formula	space group	experiment	theory	remark	formation energy per atom [eV/atom]
monoclinic HfVS4	Pc	-	DFT (PBEsol)	-	-1.07
rhombohedral MgNiF6	R-3	-	r2SCAN meta-GGA	-	-2.50
orthorhombic Ga4O5	Pmm2	-	r2SCAN meta-GGA	-	-1.84
cubic Sc2NiRh	Fm-3m	-	r2SCAN meta-GGA	-	-0.75
DyTl	Pm-3m	-	r2SCAN meta-GGA	-	-0.45
monoclinic Sr2(OH)3F	P21	-	r2SCAN+rVV10	-	-2.36
rhombohedral DyInS3	R32	-	r2SCAN+rVV10	-	-1.54
tetragonal LaCd2Zn2	I4/mmm	-	r2SCAN meta-GGA	-	-0.35
CeFe3Rh12	R-3m	-	r2SCAN meta-GGA	-	-0.20
orthorhombic SrPdIn4	Cmcm	-	r2SCAN meta-GGA	-	-0.55
Cs2TlHgBr4Cl2	I4/mmm	-	r2SCAN+rVV10	-	-1.33
monoclinic AgTe2	C2/m	-	r2SCAN meta-GGA	-	0.01
tetragonal ZnNi(CN)4	P42/mmc	-	r2SCAN meta-GGA	-	0.18
tetragonal VTaNb2C4	I-4m2	-	RPBE	doubtful: it includes the strain energy of another functional's geometry	-0.55
GaBr3Cl6	R-3	-	r2SCAN+rVV10	-	-0.57
monoclinic RbAg2NbSe4	C2/m	-	r2SCAN meta-GGA	-	-0.77
monoclinic Y2CrO6	C2/c	-	r2SCAN meta-GGA	-	-3.01
MgGeN2	I-42d	-	r2SCAN+rVV10	-	-0.76
trigonal ScZrCr4	P-3m1	-	r2SCAN meta-GGA	-	0.14
orthorhombic Rb2LiCuBr4	Fddd	-	DFT (PBE)	-	-1.33
monoclinic NbWO4	P21	-	r2SCAN meta-GGA	-	-2.42
trigonal LuYO3	P3m1	-	SCAN	-	-3.88
hexagonal Zr3RhIr2Sn3	P-6	-	r2SCAN meta-GGA	-	-0.81
tetragonal WReF8	P4/mmm	-	HSE06 hybrid DFT	-	-2.22
tetragonal Na2LaSiO4F	I4/mcm	-	DFT (PBEsol)	-	-2.89
inverse spinel Co2SnO4	Imma	-	r2SCAN meta-GGA	-	-1.42
Hg3Cd	P63/mmc	-	r2SCAN+rVV10	-	0.02
Sr3MoO6	P-31c	-	r2SCAN meta-GGA	-	-2.84
cubic K2WTcO6	Fm-3m	-	r2SCAN+U	-	-2.14
orthorhombic AlCu	Pmma	AlCu (η2, C2/m): formation enthalpy = -39.9 kJ/mol	DFT-LDA	-	-0.20
rhombohedral Cu3ScCl6	R-3	-	r2SCAN meta-GGA	-	-1.27
cubic Cs2AgScF6	Fm-3m	-	r2SCAN meta-GGA	-	-3.21